Calculated properties

Q: What does r²SCAN+rVV10 give for RbPbAsCl6 in P312?
A: The cell volume (9 atoms) is 292.5 Å³.

Task: estimate the r2SCAN meta-GGA result for LiSrRhF6 in P312, No. 149.
Answer: cell volume 124.4 Å³ and number of atoms in the cell 9